Rb2PtCl2F4 (I4/mmm) was studied in optB86b-vdW, where its cell volume (18 atoms) equals 362.3 Å³ and its volume per atom equals 20.13 Å³.
B2 CoGa was studied in DFT-LDA, where its unit cell volume (Z = 1) equals 22.40 Å³.